DFT results

- Sr4Au2In5 (space group P2/m): r²SCAN formation energy -0.58 eV/atom
- Rb4Au3Br (space group Im-3m): r²SCAN formation energy -0.71 eV/atom